First-principles data

crystal	symmetry	functional	result
TiTaMn4	F-43m, No. 216	DFT-r2SCAN	N_3d(E_F) of Ti in states/(eV·Ti atom) 1.06; N_5d(E_F) of Ta in states/(eV·Ta atom) 0.54; N_3d(E_F) of Mn in states/(eV·Mn atom) 0.75
NiRuZnGe	F-43m, No. 216	DFT-r2SCAN	N_3d(E_F) of Ni in states/(eV·Ni atom) 0.58; N_4d(E_F) of Ru in states/(eV·Ru atom) 0.73; N_3d(E_F) of Zn in states/(eV·Zn atom) 0.011; N_4s(E_F) of Ge in states/(eV·Ge atom) 0.047; N_4p(E_F) of Ge in states/(eV·Ge atom) 0.26
LaRhCu4	Cmmm, No. 65	DFT-r2SCAN	N_5d(E_F) of La in states/(eV·La atom) 0.48; N_4f(E_F) of La in states/(eV·La atom) 0.054; N_4d(E_F) of Rh in states/(eV·Rh atom) 0.32; N_3d(E_F) of Cu in states/(eV·Cu atom) 0.067
TiMnSi	Pnma, No. 62	DFT-r2SCAN	N_3d(E_F) of Ti in states/(eV·Ti atom) 0.31; N_3d(E_F) of Mn in states/(eV·Mn atom) 0.22; N_3p(E_F) of Si in states/(eV·Si atom) 0.048